Within GGA-PBEsol, alpha-Zn2V2O7 (#15) is found to have a volume of the unit cell of 583.0 Å³ and a number of formula units Z of 4. W3Mo (Pm-3n) was studied in LDA, where its cell volume equals 124.4 Å³ and its number of formula units Z equals 2. CsBiTe2 (#160) was studied in PET-OMat-S (machine-learned potential), where its volume of the unit cell (hexagonal axes, Z = 3) equals 506.7 Å³. Within LDA, NaInS2 (#166) is found to have a cell volume V (hexagonal axes, 12 atoms) of 242.2 Å³.